Calculated properties

compound	symmetry	functional	result
Ba₂Zn₄Ge₃Si	P4̄m2	r2SCAN	states at the Fermi level per eV per atom of its element (Ba 5d) 0.21; states at the Fermi level per eV per atom of its element (Zn 3d) 0.015; states at the Fermi level per eV per atom of its element (Ge 4s) 0.024; states at the Fermi level per eV per atom of its element (Ge 4p) 0.46; states at the Fermi level per eV per atom of its element (Si 3p) 0.41
Ba₅Ga₅Ge	P6̄m2	r2SCAN	states at the Fermi level per eV per atom of its element (Ba 5d) 0.39; states at the Fermi level per eV per atom of its element (Ga 4s) 0.019; states at the Fermi level per eV per atom of its element (Ga 4p) 0.44; states at the Fermi level per eV per atom of its element (Ge 4s) 0.005; states at the Fermi level per eV per atom of its element (Ge 4p) 0.33